Task: estimate the r²SCAN+rVV10 result for Si2Te2I (#2).
Answer: average atomic basin volume of silicon from Bader analysis 16.6 Å3, average atomic basin volume of tellurium from Bader analysis 45.9 Å3 and average atomic basin volume of iodine from Bader analysis 50.3 Å3